In(101)/1L-HfS2 | r2SCAN+rVV10 | unrelaxed separation energy per unit area 0.498 J m-2 | interfacial spacing 2.997 Å | contact work function 3.914 eV | vacuum level (VL) shift due to the added sheet 1.143 eV